Simulation summary

HfCoSi2 [Cmcm], (001) surface, 13.6 Å film
functional: HSE06 hybrid DFT
remark: doubtful: it includes the strain energy of another functional's geometry
surface energy: 1.77 J/m2

LaCoB3O7 [Cmme], at 300 K
functional: r²SCAN+U
median free path (heat carriers): 34 nm
median speed (heat carriers): 3.8 km/s
median lifetime (heat carriers): 9.6 ps

Rb2CaMgSb2 [P-4m2]
functional: PET-MAD-S 1.6 (machine-learned potential)
shear modulus (Hill average): 13.12 GPa
Young's modulus (Hill average): 32.55 GPa
elastic constant C11: 45.04 GPa
elastic constant C12: 7.17 GPa
elastic constant C13: 12.87 GPa
elastic constant C33: 32.69 GPa

Ba2PtGe [P21/m]
functional: r2SCAN meta-GGA
states at the Fermi level per eV per atom of its element (Ba 5d): 0.24
states at the Fermi level per eV per atom of its element (Pt 5d): 0.072
states at the Fermi level per eV per atom of its element (Ge 4s): 0.013
states at the Fermi level per eV per atom of its element (Ge 4p): 0.17

hafnium vanadate [Pa-3], vanadium-on-Hf antisite defect
functional: r²SCAN with HSE06 band edges
transition level above valence band (+1/0): 2.42 eV
transition level below conduction band (+1/0): 1.73 eV
transition level above valence band (0/-1): 2.98 eV
transition level below conduction band (0/-1): 1.16 eV
transition level above valence band (-1/-2): 3.78 eV

AgCu2PSe4 [I-4]
functional: HSE06+D3
calculated band gap: 1.27 eV

WMo2STe3Se2 [Cm], +1.5% biaxial strain in the (001) plane
functional: r²SCAN+rVV10
remark: without LO-TO splitting
highest zone-center phonon: 369 cm-1

Sc4CPS2 [P2/m]
functional: r2SCAN meta-GGA
elastic constant (C44): 91.6 GPa
elastic constant (C55): 83.2 GPa
elastic constant (C66): 86.9 GPa
elastic constant (C15): -9.2 GPa
elastic constant (C25): 15.8 GPa
elastic constant (C35): 0.7 GPa

Rb2Zn3S4 [Ibam], (001) surface, ending in half a plane of Rb over 2 S, from the bulk band edges
functional: HSE06 hybrid DFT
surface ionization energy: 3.23 eV

ScCu2Zn9 [I41/amd]
functional: r2SCAN meta-GGA
absorption of a small sphere in water (400 to 700 nm): 10 μm²/μm³
absorption of a small sphere in water (700 to 1350 nm): 4.1 μm²/μm³

Na4Ca2TiP4 [Cc]
functional: r2SCAN meta-GGA
electron effective mass: 0.87 m_e

FrDyTe4 [P4/nbm]
functional: r²SCAN+rVV10
remark: 4f levels left out
energy above hull: 0.0 meV/atom
density: 6.63 g/cm³
formation energy with spin-orbit coupling: -1.095 eV/atom